DFT-PBE run on orthorhombic Gd₂SnS₅ (#55) finished: cell volume V = 343.4 Å³, number of formula units Z = 2
SevenNet-l3i5 (machine-learned potential) run on GeZr2O6 (I4/mmm) finished: unit cell volume (Z = 2) = 194.1 Å³, volume per atom = 10.78 Å³
PET-OMAD-S (machine-learned potential) run on tetragonal AgCu (#123) finished: conventional cell volume (Z = 1) = 28.04 Å³
DFT (r2SCAN) run on monoclinic Y₂Nb₃C₄ (#12) finished: cell volume (Z = 2) = 255.1 Å³, volume per atom = 14.17 Å³